| compound | space group | method | remark | result |
|---|---|---|---|---|
| Li6TeO6 | #148 | r²SCAN | - | conventional cell volume (hexagonal axes, 39 atoms) 374.4 Å³ |
| cubic HfO2 | Fm-3m | GGA-PBE | - | conventional cell volume (12 atoms) 132.2 Å³ |
| Ta4SiC | #10 | HSE | - | conventional cell volume 95.09 Å³; number of formula units Z 1; volume per atom 15.85 Å³ |
| InGa3O6 | #164 | r²SCAN | - | conventional cell volume 108.5 Å³; number of formula units Z 1 |
| MnCdV2O7 | #5 | AM05 | not the ground state | conventional cell volume (Z = 2) 286.4 Å³ |
| CaCu2Al | #194 | r²SCAN | - | conventional cell volume (8 atoms) 153.0 Å³ |
| KSr(NH)(NH2) | #11 | vdW-DF3-opt2 | - | conventional cell volume (Z = 2) 187.0 Å³; volume per atom 13.36 Å³ |
| CSe2 | I-42d | r²SCAN+rVV10 | - | conventional cell volume 226.8 Å³; number of formula units Z 4; volume per atom 18.90 Å³ |
| MnSO4 | #15 | GGA-PBEsol | not the ground state | conventional cell volume 321.8 Å³; number of formula units Z 4 |
| perovskite NdGaO3 | - | RPBE | - | conventional cell volume 246.6 Å³; number of atoms in the cell 20; volume per atom 12.33 Å³ |
| YGa3O6 | #146 | SevenNet-l3i5 (machine-learned potential) | - | conventional cell volume (hexagonal axes) 333.7 Å³; number of atoms in the cell 30; volume per atom 11.12 Å³ |
| GaAl2B2As5 | #44 | LDA | - | conventional cell volume 367.4 Å³; number of atoms in the cell 20 |
| GaO | #11 | HSE | - | conventional cell volume 195.5 Å³; number of atoms in the cell 16 |
| Cs2MoOCl5 | #107 | GGA-PBEsol | - | conventional cell volume (18 atoms) 522.9 Å³; volume per atom 29.05 Å³ |
| AuAsTe | Pca21 | r²SCAN | - | conventional cell volume 326.3 Å³; number of atoms in the cell 12 |
| Ca2CdAs2 | Cmc21 | r²SCAN+rVV10 | - | conventional cell volume (20 atoms) 501.4 Å³ |
| In3Al2Sb5 | #160 | r²SCAN | - | conventional cell volume (hexagonal axes) 985.6 Å³; number of formula units Z 3 |
| lonsdaleite Si | - | Tersoff (force field) | - | conventional cell volume 80.14 Å³; number of atoms in the cell 4 |
| PbHg3SeTe3 | R3m | GGA-PBEsol | - | conventional cell volume (hexagonal axes) 853.0 Å³; number of formula units Z 3 |
| HfNiSi | F-43m | SevenNet-0 (machine-learned potential) | - | conventional cell volume (12 atoms) 195.6 Å³ |
| SnPt2S4Se2 | #156 | rev-vdW-DF2 | - | conventional cell volume (9 atoms) 186.1 Å³ |
| Ge2Bi2SeTe4 | #8 | GGA-PBEsol | - | conventional cell volume (Z = 2) 546.7 Å³ |
| Cd5MgS3Te3 | #8 | MACE-MPA-0 (machine-learned potential) | - | conventional cell volume 737.3 Å³; number of formula units Z 2 |
| Ba2TiTaO6 | Fm-3m | GGA-PBE | - | conventional cell volume (40 atoms) 545.7 Å³ |